With r2SCAN+U+rVV10, we obtain for CsNaMnCl6 (space group P312) a volume of 31.6 Å³ per atom. Calculations on C<sub>18</sub>H<sub>42</sub>O<sub>2</sub>OsP<sub>2</sub> (space group P-1, triclinic) with r2SCAN+rVV10 yield an energy above hull of 116 meV/atom, a cohesive energy of 4.18 eV/atom, a density of 1.72 g/cm³ and a formation energy with spin-orbit coupling of -0.206 eV/atom. Calculations on Ti<sub>2</sub>NbIn<sub>2</sub> (space group C2/m, monoclinic) with r2SCAN meta-GGA yield a largest spin moment within a sphere of 0.56 μB. With r2SCAN meta-GGA, we obtain for CdZn<sub>5</sub>S<sub>3</sub>Se<sub>3</sub> (space group P3m1, trigonal) a lowest optical phonon at the zone centre (negative if imaginary) of 31.55 cm⁻¹, a mean lattice thermal conductivity at 300 K of 9.756 W/(m K), a lattice thermal conductivity across the c axis at 300 K of 11.17 W/(m K) and a mean lattice thermal conductivity at 300 K with a single isotope of each element of 10.15 W/(m K). Calculations on Ba<sub>3</sub>CoRu<sub>2</sub>O<sub>9</sub> (space group P-3m1, trigonal) with r2SCAN+U yield a gap slope with pressure of -4.0 meV/GPa, a calculated gap slope with log volume of 0.60 eV, a calculated least direct gap slope with log volume of 0.60 eV, a log moment slope with log volume of 0.24 and a hydrostatic bulk modulus of 149 GPa. Calculations on AsSe<sub>2</sub> (space group C2, monoclinic) with DD-RSH-CAM with spin-orbit coupling yield a calculated excess of the least direct gap over the band gap by DD-RSH-CAM of 0.12 eV. With r2SCAN with HSE06 band edges, we obtain for interstitial H in LiSbF6 (space group R-3) a unpaired electrons (charge +1) of 0.00, a unpaired electrons (charge 0) of 1 and a unpaired electrons (charge -1) of 0.00. Calculations on YMgRu (space group P2<sub>1</sub>/c, monoclinic) with r2SCAN meta-GGA yield a field gradient Vzz (Y) of -5.01 ×10²¹ V/m², a field gradient's asymmetry (Y) of 0.94, a field gradient Vzz (Mg) of 1.97 ×10²¹ V/m², a field gradient's asymmetry (Mg) of 0.66, a quadrupole coupling size (Mg) of 9.49 MHz and a highest NQR line (Mg) of 2.66 MHz.